Calculated properties

We ran r2SCAN on an electron trapped by its own lattice distortion in ScRhF6 (space group R-3) and found that its energy gain upon self-trapping is 1.33 eV, its energy level below the conduction band minimum is 2.65 eV, its lattice distortion energy is 1.32 eV and its migration barrier is 0.60 eV.
We ran HSE06 on Cu_i–Zn_Al in α-Al2O3 (space group R-3c) (remark: Zn_Al–Cu_i can rearrange into a lower defect) and found that its net spin magnetic moment m_s at defect charge +1 is 1 Bohr magnetons and its net spin magnetic moment m_s at defect charge 0 is 0 Bohr magnetons.